Computed values

Within r2SCAN+U, Tl2CdUBr8 (P2/m, #10) is found to have an other spins edge below the valence band top of 0.13 eV and an other spins edge above the conduction band bottom of 1.01 eV.

Within r2SCAN+U+rVV10, C10H24CoN2O16S2 (P-1) is found to have an other spins edge below the valence band top of 0.13 eV and an other spins edge above the conduction band bottom of 0.00 eV.

KInPaCl6 (P-31c, #163) was studied in r2SCAN+rVV10, where its other spins edge below the valence band top equals 1.52 eV and its other spins edge above the conduction band bottom equals 0.34 eV.

K3Pu2TiS6 (C2/m, #12) was studied in r2SCAN meta-GGA, where its other spins edge below the valence band top equals 1.80 eV and its other spins edge above the conduction band bottom equals 0.57 eV.

KNa2CrF6 (P21/c) was studied in r2SCAN+U, where its other spins edge below the valence band top equals 2.30 eV and its other spins edge above the conduction band bottom equals 0.83 eV.

KMo2O2(PO4)(P2O7) (C2/c, #15) was studied in r2SCAN+U, where its other spins edge below the valence band top equals 1.23 eV and its other spins edge above the conduction band bottom equals 0.44 eV.

C40H28N2NiO6 (P-1, #2) was studied in r2SCAN+rVV10, where its other spins edge below the valence band top equals 0.15 eV and its other spins edge above the conduction band bottom equals 0.00 eV.

Within r2SCAN+U, LiSrPuCl6 (P-31c) is found to have an other spins edge below the valence band top of 1.77 eV and an other spins edge above the conduction band bottom of 1.66 eV.

Ag6AuF12 (P-1) was studied in r2SCAN meta-GGA, where its other spins edge below the valence band top equals 0.10 eV and its other spins edge above the conduction band bottom equals 0.50 eV.

Within r2SCAN+U, CuNi2IrO6 (P1) is found to have an other spins edge below the valence band top of 0.06 eV and an other spins edge above the conduction band bottom of 1.00 eV.

LiEuSiO4 (P2_1/c, #14) was studied in r2SCAN meta-GGA, where its other spins edge below the valence band top equals 0.49 eV and its other spins edge above the conduction band bottom equals 3.90 eV.

C20H32CoN6O12 (P-1) was studied in r2SCAN+rVV10, where its other spins edge below the valence band top equals 0.11 eV and its other spins edge above the conduction band bottom equals 0.01 eV.

Within r2SCAN+U, PaNpVO6 (P-31c, #163) is found to have an other spins edge below the valence band top of 1.63 eV and an other spins edge above the conduction band bottom of 0.92 eV.

Within r2SCAN+U+rVV10, NiF4 (C2/m) is found to have an other spins edge below the valence band top of 0.00 eV and an other spins edge above the conduction band bottom of 0.03 eV.

Na9U3Si4O20F2 (P2/m, #10) was studied in r2SCAN+U, where its other spins edge below the valence band top equals 1.48 eV and its other spins edge above the conduction band bottom equals 0.00 eV.

Within r2SCAN+U, In3UBr7 (P1, #1) is found to have an other spins edge below the valence band top of 0.13 eV and an other spins edge above the conduction band bottom of 1.08 eV.

Within r2SCAN+U, ZnNiVO4 (Imma) is found to have an other spins edge below the valence band top of 1.05 eV and an other spins edge above the conduction band bottom of 0.73 eV.

Within r2SCAN+U, Rb2NpCl8 (C2/m, #12) is found to have an other spins edge below the valence band top of 0.32 eV and an other spins edge above the conduction band bottom of 0.47 eV.